First-principles data

Q: What does r2SCAN with hybrid band edges give for the a-AlO₁.₂₉N₀.₁₄/AlGaAs₂ interface (remark: a learned potential made the glass; this method failed its lab check)?
A: The electron injection barrier is 1.257 eV and the hole injection barrier is 3.487 eV.

Task: estimate the DFT (r2SCAN) result for TlCu4S3 (P4/mmm).
Answer: formation enthalpy -0.3 eV per atom

Q: What does HSE06+SOC give for hole carriers in MoNa₃O₃N (Pmn2₁, No. 31) (remark: The holes are so heavy that they may hop rather than move in bands, which the calculation assumes)?
A: The (S²σ/τ)_max at T = 300 K is 15 ×10¹⁰ W/(m K² s), the (S²σ/τ)_max at T = 600 K is 18 ×10¹⁰ W/(m K² s) and the (S²σ/τ)_max at T = 900 K is 16 ×10¹⁰ W/(m K² s).

Task: estimate the DFT (r2SCAN) result for ordered SrIn₀.₅Ga₃.₅ (P4̄m2, No. 115).
Answer: volume-normalised absorption cross-section of a small spherical particle in water over 400–700 nm 10 μm²/μm³ and volume-normalised absorption cross-section of a small spherical particle in water over 700–1350 nm 4.6 μm²/μm³

Task: estimate the r2SCAN+U result for WInNaF₆ (P3̄1c, No. 163).
Answer: net magnetic moment μ 0.2 μB/atom

Task: estimate the DFT (r2SCAN) result for LaScZn (P4/nmm).
Answer: V_zz(La) 2.92 ×10²¹ V/m², (V_xx − V_yy)/V_zz at the La site 0.00, absolute value of eQV_zz/h at the lanthanum nucleus 14.6 MHz, position of the highest-frequency peak in the lanthanum NQR spectrum 3.12 MHz, V_zz(Sc) 1.28 ×10²¹ V/m² and (V_xx − V_yy)/V_zz at the Sc site 0.00

Q: What does r2SCAN+rVV10 give for C₆H₁₂CuN₂O₄ (P2₁/c, No. 14)?
A: The absolute value of eQV_zz/h at the copper nucleus is 51.6 MHz and the position of the highest-frequency peak in the copper NQR spectrum is 26.2 MHz.

Task: estimate the DFT (r2SCAN) result for AgCo₂La₂ (Cmmm, No. 65).
Answer: shortest Co–Co bond length 2.25 angstrom, shortest Co–Ag distance 3.01 angstrom and shortest La–Co distance 3.01 angstrom